orthorhombic Ba2AgInTe5 (Cmc21, no. 36)
functional: r2SCAN+rVV10
electrons per atom (filled shells, Ag 4d): 9.9
band centre from the valence band top (filled shells, Ag 4d): -4.02 eV
electrons per atom (filled shells, Ba 5p): 6.0
band centre from the valence band top (filled shells, Ba 5p): -13.29 eV
electrons per atom (filled shells, In 5s): 1.1
band centre from the valence band top (filled shells, In 5s): -6.09 eV

orthorhombic RbPbPS4 (Pnma, no. 62)
functional: r2SCAN+rVV10
energy above hull: 0.0 meV/atom
cohesive energy: 3.66 eV/atom
density: 4.06 g/cm³
formation energy with spin-orbit coupling: -0.796 eV/atom
experiment: RbPbPS4 (phase not stated): density = 4.053 g/cm³ (153 K, X-ray density, below the 182-184 K transition)

tetragonal Sc2MgGaC (P4/mmm, no. 123)
functional: r²SCAN
volume: 17 Å³/atom

orthorhombic SiTe2 (Ibam, no. 72)
functional: HSE06
calculated band gap: 1.1 eV

monoclinic Ba2Y3Se6 (C2/m, no. 12)
functional: r2SCAN+rVV10
plasma frequency: 2.48 eV
rms Fermi velocity: 5.15 ×10⁵ m/s
resistivity times mean free path: 42.0 ×10⁻¹⁶ Ω m²
lowest plasma frequency: 2.28 eV
highest plasma frequency: 2.65 eV
resistivity times mean free path along best axis: 37.0 ×10⁻¹⁶ Ω m²

orthorhombic Bi2MnRuO8 (Cmmm, no. 65)
functional: HSE06
sizes of the largest moments within atomic spheres (Mn): 3.55 μB
sizes of the largest moments within atomic spheres (Ru): 1.16 μB

ScPtZn (I4mm)
functional: PBEsol
remark: without LO-TO splitting
highest zone-center phonon frequency: 277 cm-1

TiCrN (P4/nmm)
functional: HSE06
density of states within about 0.2 eV of the Fermi level: 0.387 states/eV per atom
shear modulus (Hill average): 179.8 GPa
Young's modulus (Hill average): 447.8 GPa
elastic constant C11: 561.7 GPa
elastic constant C12: 159.9 GPa
elastic constant C13: 171.6 GPa

rhombohedral Rb3Au3Sb2 (R-3m, no. 166), (01-15) surface plane, terminated by a half layer of Au, with Sb beneath
functional: r2SCAN+rVV10
surface energy: 0.5 J/m2

rhombohedral ordered Mg0.25Cd0.75S0.5Se0.5 (R3m, no. 160)
functional: r2SCAN+SOC
mean electron effective mass: 0.23 m_e

tetragonal Nb5Si3(110)/monoclinic Lu2SiO5(11-1) junction
functional: r2SCAN+rVV10
shortest distance across: 2.00 Å
interface dipole: 1.88 eV

tetragonal TiSiTe (P4/nmm, no. 129)
functional: r2SCAN+D4
density: 5.55 g/cm³
energy above competing phases: 11 meV/atom
states at Fermi level: 0.32 per eV per atom

rhombohedral KPrS2 (R-3m, no. 166), (0001) surface plane, terminated by a half layer of K, with S beneath, from the bulk band edges
functional: r2SCAN+rVV10
remark: 4f levels left out
surface electron affinity: 0.0 eV

orthorhombic Fe5Zn3 (Cmmm, no. 65)
functional: r²SCAN
energy of the cheapest swap of two unlike atoms: 0.09 eV

monoclinic BaMoO3(SeO3) (P21/c, no. 14), interstitial O (O_i), under the most favorable growth conditions for the defect
functional: r2SCAN with HSE06 band edges
formation energy with Fermi level at valence band top (charge +1): 1.24 eV
formation energy with Fermi level at valence band top (charge 0): 2.47 eV
formation energy with Fermi level at valence band top (charge -2): 7.41 eV

orthorhombic MgZr2In3 (Cmmm, no. 65), (151) surface plane
functional: r²SCAN
surface energy: 1.2 J/m2

cubic Co7Al (Fm-3m, no. 225), +2.25% (001) biaxial strain, out-of-plane dimension fixed
functional: PBEsol+DMFT
largest lasting moment of a d shell in the paramagnet: 0.718 μB
largest instantaneous moment of a d shell: 1.644 μB
mass enhancement of the quasiparticles: 2.063

LiVP2O7 (P21)
functional: r2SCAN+U and HSE06
remark: signs depend on the cell's orientation
piezoelectric stress coefficient (e14): 0.03 C/m²
piezoelectric stress coefficient (e16): 0.08 C/m²
piezoelectric stress coefficient (e21): 0.24 C/m²
piezoelectric stress coefficient (e22): 0.20 C/m²
piezoelectric stress coefficient (e23): 0.31 C/m²
piezoelectric stress coefficient (e25): 0.02 C/m²

tetragonal Ag2MnInS4 (I-4, no. 82), temp. 300 K
functional: r²SCAN
remark: metallic, and in good metals electrons carry most of the heat; the lattice part leaves out scattering by electrons, so may be too high
lattice thermal conductivity: 1.7 W/(m K)
isotopically pure lattice thermal conductivity: 1.7 W/(m K)
lattice thermal conductivity in 100 nm grains: 1.1 W/(m K)
lattice thermal diffusivity: 1.0 mm²/s
isochoric heat capacity: 1.67 MJ/(m³ K)
heat capacity weighted anharmonic linewidth percent of frequency: 2.9

trigonal Sr3ScRu2O9 (P-3m1, no. 164)
functional: r²SCAN
shear modulus: 97.6 GPa
Young's modulus: 247 GPa
Poisson ratio: 0.26
density: 5.77 g/cm³
hydrostatic bulk modulus: 175 GPa
universal anisotropy index: 0.29

cubic PrNi2 (Fd-3m, no. 227)
functional: r²SCAN
vibrational free energy (50 K): 25 meV/atom
vibrational free energy (100 K): 20 meV/atom
vibrational free energy (200 K): -2 meV/atom
vibrational free energy (298 K): -36 meV/atom
vibrational free energy (600 K): -183 meV/atom
vibrational free energy (1000 K): -438 meV/atom

non-crystalline Ti-Pb-O (cation ratio Ti:Pb = 60:40)
functional: r2SCAN+rVV10
remark: a learned potential made the glass; this method failed its lab check; its conductivities tend to be low
Allen-Feldman thermal conductivity at 300 K: 0.643 W/(m K)
thermal diffusivity at 300 K: 0.294 mm²/s

orthorhombic Ca4PdN2 (Cmcm, no. 63), self-localized electron
functional: r²SCAN
remark: no self-trapped carrier was found
trapping energy: 0.00 eV

monoclinic Cu2HgGeSSe3 (Cm, no. 8), under 2 GPa pressure
functional: r²SCAN
remark: without LO-TO splitting
highest zone-center phonon frequency: 351 cm-1